First-principles data

DFT (r2SCAN) run on SbB3P3As (space group Cm) finished: average nearest-neighbor distance at the 4-coordinate Sb site = 2.914 Å